{"formula": "CsFe(HPO4)F2", "sg": "C2221", "xc": "r²SCAN+U", "field gradient Vzz (Fe) [×10²¹ V/m²]": -2.93, "field gradient's asymmetry (Fe)": 0.39, "field gradient Vzz (H) [×10²¹ V/m²]": 2.77, "field gradient's asymmetry (H)": 0.12, "quadrupole coupling size (H) [MHz]": 0.191, "highest NQR line (H) [MHz]": 0.149}
{"formula": "Pt3Se4", "sg": "Fd-3m", "xc": "r2SCAN meta-GGA", "field gradient Vzz (Se) [×10²¹ V/m²]": 2.73, "field gradient's asymmetry (Se)": 0.00}
{"formula": "Sr2FeWO6", "sg": "P-1", "xc": "r²SCAN+U", "field gradient Vzz (W) [×10²¹ V/m²]": -2.01, "field gradient's asymmetry (W)": 0.48}
{"formula": "La2PdAs", "sg": "Cmcm", "xc": "r²SCAN+rVV10", "field gradient Vzz (As) [×10²¹ V/m²]": 1.12, "field gradient's asymmetry (As)": 0.68, "quadrupole coupling size (As) [MHz]": 8.39, "highest NQR line (As) [MHz]": 4.51}
{"formula": "YPdAg2", "sg": "I4/mmm", "xc": "r2SCAN meta-GGA", "field gradient Vzz (Ag) [×10²¹ V/m²]": 0.13, "field gradient's asymmetry (Ag)": 0.00}
{"formula": "Mg8RuZn2", "sg": "C2/m", "xc": "r2SCAN meta-GGA", "field gradient Vzz (Ru) [×10²¹ V/m²]": -2.46, "field gradient's asymmetry (Ru)": 0.40, "quadrupole coupling size (Ru) [MHz]": 27.3, "highest NQR line (Ru) [MHz]": 7.96, "field gradient Vzz (Zn) [×10²¹ V/m²]": 3.11, "field gradient's asymmetry (Zn)": 0.48}
{"formula": "TaRh2Pt6", "sg": "P42/mnm", "xc": "r2SCAN meta-GGA", "field gradient Vzz (Ta) [×10²¹ V/m²]": -1.58, "quadrupole coupling size (Ta) [MHz]": 121, "highest NQR line (Ta) [MHz]": 25.8}
{"formula": "K2CoWO2(PO4)2", "sg": "P4_12_12", "xc": "r²SCAN+U", "field gradient Vzz (K) [×10²¹ V/m²]": -3.21, "field gradient's asymmetry (K)": 0.60, "quadrupole coupling size (K) [MHz]": 4.68, "highest NQR line (K) [MHz]": 2.48, "field gradient Vzz (Co) [×10²¹ V/m²]": 9.48, "field gradient's asymmetry (Co)": 0.20}